Calculated properties

At the r2SCAN level, monoclinic F5 Rh1 Zn1 in C2/c shows a field gradient Vzz (Zn) of -5.95 ×10²¹ V/m², a field gradient's asymmetry (Zn) of 0.08, a quadrupole coupling size (Zn) of 17.6 MHz, a highest NQR line (Zn) of 5.26 MHz, a field gradient Vzz (Rh) of -6.34 ×10²¹ V/m² and a field gradient's asymmetry (Rh) of 0.95.
According to r2SCAN, tetragonal Au1 Mn1 Pd1 Zn1 in I-4m2 has a field gradient Vzz (Mn) of -1.60 ×10²¹ V/m², a field gradient's asymmetry (Mn) of 0.00, a quadrupole coupling size (Mn) of 12.8 MHz, a highest NQR line (Mn) of 3.83 MHz and a field gradient's asymmetry (Pd) of 0.00.
At the r²SCAN+rVV10 level, rhombohedral Cl12 La7 P1 in R-3 shows a field gradient Vzz (P) of 0.54 ×10²¹ V/m² and a field gradient's asymmetry (P) of 0.00.
At the r2SCAN level, monoclinic Hf1 Nb2 Ti2 in P2_1/m shows a field gradient Vzz (Hf) of 3.97 ×10²¹ V/m², a field gradient's asymmetry (Hf) of 0.39, a quadrupole coupling size (Hf) of 323 MHz and a highest NQR line (Hf) of 68.2 MHz.